We ran DFT (r2SCAN) on PbZn₃STe₃ in R3m and found that its unit cell volume (hexagonal axes, 24 atoms) is 712.1 Å³ and its volume per atom is 29.67 Å³. We ran DFT-PBEsol on HfFeIrAl in F-43m and found that its unit cell volume (Z = 4) is 228.4 Å³. When Sr₂Li₃Al₄Si in P-4m2 is calculated with DFT (r2SCAN), the unit cell volume (10 atoms) is 218.4 Å³. We ran DFT-PBEsol on Hf₂N₂O in C2/m and found that its conventional cell volume is 347.8 Å³ and its number of atoms in the cell is 30. We ran PET-OMat-S (machine-learned potential) on ScZr₄TiPb₄ in P4/m and found that its volume of the unit cell (10 atoms) is 237.7 Å³. When Ca₂Rh₃Cu in R-3m is calculated with DFT (r2SCAN), the cell volume (hexagonal axes) is 310.1 Å³, the number of atoms in the cell is 18 and the volume per atom is 17.23 Å³. When Ta₅Nb₃Se₄ in I4mm is calculated with BEEF-vdW, the unit cell volume (24 atoms) is 474.0 Å³. When Na2ZnP2O7 in P42/mnm is calculated with DFT (r2SCAN), the unit-cell volume is 610.1 Å³ and the number of atoms in the cell is 48. When InAl(BO₃)₂ in R-3 is calculated with DFT (r2SCAN), the volume of the conventional unit cell (hexagonal axes, 30 atoms) is 273.3 Å³. We ran PET-OMAD-S (machine-learned potential) on MgZn3Se4 in P-43m and found that its unit cell volume is 186.3 Å³ and its number of formula units Z is 1. When beta-cristobalite SiO₂ in I-42d is calculated with hybrid DFT (HSE06), the conventional cell volume (Z = 4) is 185.8 Å³. When TaV₃Te₈ in P-6m2 is calculated with r2SCAN+rVV10, the cell volume is 316.2 Å³ and the number of formula units Z is 1.